First-principles data

[r2SCAN+U] Cr2MoSiO6 [#1]: square root of the per-axis mean-square displacement (MSD) of Cr at 0 K = 0.038 Å, square root of the per-axis mean-square displacement (MSD) of Mo at 0 K = 0.031 Å, square root of the per-axis mean-square displacement (MSD) of Si at 0 K = 0.040 Å, square root of the per-axis mean-square displacement (MSD) of O at 0 K = 0.050 Å
[r2SCAN+rVV10] LiClO4·3H2O [P63mc]: square root of the per-axis mean-square displacement (MSD) of Li at 0 K = 0.089 Å, square root of the per-axis mean-square displacement (MSD) of H at 0 K = 0.158 Å, square root of the per-axis mean-square displacement (MSD) of Cl at 0 K = 0.050 Å, square root of the per-axis mean-square displacement (MSD) of O at 0 K = 0.074 Å
[DFT (r2SCAN)] primitive tetragonal DyRh4B4: square root of the per-axis mean-square displacement (MSD) of Dy at 0 K = 0.034 Å, square root of the per-axis mean-square displacement (MSD) of Rh at 0 K = 0.034 Å, square root of the per-axis mean-square displacement (MSD) of B at 0 K = 0.063 Å
[DFT (r2SCAN)] ZnMn3Cr8S16 [#160]: square root of the per-axis mean-square displacement (MSD) of Zn at 0 K = 0.045 Å, square root of the per-axis mean-square displacement (MSD) of Mn at 0 K = 0.046 Å, square root of the per-axis mean-square displacement (MSD) of Cr at 0 K = 0.041 Å, square root of the per-axis mean-square displacement (MSD) of S at 0 K = 0.048 Å